Calculated properties

* calcium rhodium iridium boride (CaRh$_2$IrB$_2$) [Cmmm]: r²SCAN volume of the conventional unit cell 314.2 Å³, number of atoms in the cell 24, volume per atom 13.09 Å³
* K3Cd2In2As4 [I-4m2]: r²SCAN conventional cell volume (22 atoms) 639.8 Å³